Computed values

Q: What does r2SCAN give for CaPt4Zn8 (space group I4/mmm)?
A: The formation enthalpy is -0.55 eV per atom.

Task: estimate the LDA result for RuCo2Ni2 (space group C2/m) (remark: doubtful: it includes the strain energy of another functional's geometry).
Answer: formation enthalpy 0.14 eV per atom

Q: What does PBEsol give for Ag8Cd (space group I4/mmm)?
A: The formation enthalpy is -0.03 eV per atom.

Task: estimate the r2SCAN result for Ni3ZnB (space group P63/mmc).
Answer: formation enthalpy -0.16 eV per atom

Task: estimate the r2SCAN result for Ba3Lu2O6 (space group I4/mmm).
Answer: formation enthalpy -3.26 eV per atom

Q: What does PBEsol give for Sn3Bi2Se6 (space group P-31m)?
A: The formation enthalpy is -0.35 eV per atom.

Q: What does r2SCAN give for Sc2MgCu2Au2Al (space group P-4m2)?
A: The formation enthalpy is -0.54 eV per atom.

Task: estimate the PBEsol result for Cs2MgPbP2 (space group P-4m2).
Answer: formation enthalpy -0.34 eV per atom

Q: What does LDA give for Ti5MoSb2 (space group P-4m2)?
A: The formation enthalpy is -0.44 eV per atom.

Task: estimate the r2SCAN result for CuCrZrSe4 (space group Imma).
Answer: formation enthalpy -1.02 eV per atom

Task: estimate the r2SCAN+rVV10 result for C3H10Cl2N2O4 (space group P-1).
Answer: formation enthalpy -0.20 eV per atom

Q: What does r2SCAN give for ScZr3Sn2 (space group P-4m2)?
A: The formation enthalpy is -0.53 eV per atom.

Task: estimate the r2SCAN result for Ca8NiIn2 (space group C2/m).
Answer: formation enthalpy -0.24 eV per atom

Q: What does AM05 give for ZrCo2P2 (space group P-3m1)?
A: The formation enthalpy is -1.03 eV per atom.

Task: estimate the r2SCAN result for Hf3Ir2AuAl3 (space group P-62m).
Answer: formation enthalpy -0.88 eV per atom

Q: What does r2SCAN give for Tl5PbSi3 (space group I4/mmm)?
A: The formation enthalpy is 0.27 eV per atom.

Task: estimate the r2SCAN+D4 result for GaAlP2 (space group P21/m).
Answer: formation enthalpy -0.40 eV per atom

Task: estimate the LDA result for Cd6SSeTe4 (space group P3m1).
Answer: formation enthalpy -0.32 eV per atom

Q: What does r2SCAN give for SrCaHf2O6 (space group Pmc21)?
A: The formation enthalpy is -3.64 eV per atom.

Q: What does r2SCAN give for VFeNiZn3 (space group I4/mmm) (remark: doubtful)?
A: The formation enthalpy is -0.06 eV per atom.

Q: What does r2SCAN+D3(BJ) give for In2Ga2S3Se (space group P3m1)?
A: The formation enthalpy is -0.73 eV per atom.

Q: What does MACE-MPA-0+D3(BJ) (machine-learned potential) give for Sn4PtS9Se (space group Cm)?
A: The formation enthalpy is -0.52 eV per atom.

Q: What does r2SCAN give for BaZnSiO4 (space group P63)?
A: The formation enthalpy is -2.79 eV per atom.

Measurements on Mn7SiO12 (I41/acd) find a formation enthalpy of -2.2076 eV/atom (braunite, 298.15 K).
Q: What does revPBE give for Mn7SiO12 (space group I41/acd)?
A: The formation enthalpy is -1.69 eV per atom.